We ran DFT-HSE06 on Sn2InBi3Se8 (No. 12) and found that its calculated minimum direct band gap is 0.74 eV, its bandgap calculated with spin–orbit coupling (SOC) is 0.09 eV and its calculated Eg^dir (with SOC) is 0.17 eV.